First-principles data

Crystal, Space group, Theory, Remark, Result
Zn₆SSe₂Te₃, "Amm2, No. 38", PET-MAD-S 1.6+D3(BJ) (machine-learned potential), -, volume of the conventional unit cell 1176 Å³; number of atoms in the cell 48; volume per atom 24.50 Å³
Cs2KRbSe2, P-4m2, MACE-MPA-0 (machine-learned potential), -, volume of the conventional unit cell 283.8 Å³; number of formula units Z 1
indium metal, "I4/mmm, No. 139", GGA-PBE, -, volume of the conventional unit cell (2 atoms) 55.02 Å³
Al₂GaSb₂As, "Imm2, No. 44", CHGNet 0.3.0 (machine-learned potential), -, volume of the conventional unit cell (Z = 2) 330.4 Å³
bismuth tantalum oxide Bi₃TaO₇, "C222₁, No. 20", r2SCAN+rVV10, -, volume of the conventional unit cell 647.2 Å³; number of atoms in the cell 44
LiAg2Ge, Fm-3m, GGA-PBEsol, -, volume of the conventional unit cell (16 atoms) 250.1 Å³
calcium tantalum niobium oxide Ca₄TaNbO₉, "P3c1, No. 158", MACE-MPA-0 (machine-learned potential), -, volume of the conventional unit cell 418.0 Å³; number of formula units Z 2
strontium zinc oxide SrZn₂O₃, "Immm, No. 71", MS1, -, volume of the conventional unit cell (12 atoms) 151.6 Å³
Fe₇W₆ mu phase, -, r²SCAN, -, volume of the conventional unit cell (hexagonal axes) 516.4 Å³; number of atoms in the cell 39; volume per atom 13.24 Å³
hafnium ruthenium silicide HfRu₈Si₇, "Pm3̄m, No. 221", r²SCAN, -, volume of the conventional unit cell 206.4 Å³; number of formula units Z 1
potassium manganese selenide KMnSe₂, "I4̄m2, No. 119", PET-OMat-S (machine-learned potential), -, volume of the conventional unit cell 215.7 Å³; number of formula units Z 2
K3Ca2Cm3S8, R-3m, r²SCAN, -, "volume of the conventional unit cell (hexagonal axes, 48 atoms) 1245 Å³"
cadmium beryllium zinc sulfide CdBeZn₂S₄, "P3m1, No. 156", r²SCAN, -, volume of the conventional unit cell (8 atoms) 156.9 Å³
barium iron fluoride BaFeF₄, "Cmc2₁, No. 36", HSE, -, volume of the conventional unit cell 373.2 Å³; number of formula units Z 4
barium lutetium tungsten oxide Ba₆Lu₂W₃O₁₈, "R3̄m, No. 166", r²SCAN, -, volume of the conventional unit cell (hexagonal axes) 1268 Å³; number of formula units Z 3
niobium vanadium oxide NbVO₅, "P1̄, No. 2", PET-OMAD-S (machine-learned potential), -, volume of the conventional unit cell (Z = 2) 180.3 Å³
Fe₃In intermetallic, "Pm3̄m, No. 221", r²SCAN, -, volume of the conventional unit cell 55.60 Å³; number of formula units Z 1
CoCuGe2, Pmn21, GGA-PBE, -, volume of the conventional unit cell 113.3 Å³; number of formula units Z 2
HgBa₃Te₂Se₂, "C2/m, No. 12", r2SCAN+rVV10, -, volume of the conventional unit cell 595.4 Å³; number of atoms in the cell 16
W4IrPt3, Fmm2, r²SCAN, -, volume of the conventional unit cell 486.2 Å³; number of formula units Z 4
potassium copper niobium oxide KCuNb₃O₉, "Pnc2, No. 30", r2SCAN+U, -, volume of the conventional unit cell (56 atoms) 691.0 Å³
Hf₄TiCr intermetallic, "Amm2, No. 38", r²SCAN, -, volume of the conventional unit cell 235.2 Å³; number of atoms in the cell 12; volume per atom 19.60 Å³
CrAl, Pm-3m, AM05, not the ground state, volume of the conventional unit cell (Z = 1) 27.10 Å³
ScSbI₆, "R3, No. 146", PET-MAD-S 1.6+D3(BJ) (machine-learned potential), -, volume of the conventional unit cell (hexagonal axes) 946.6 Å³; number of formula units Z 3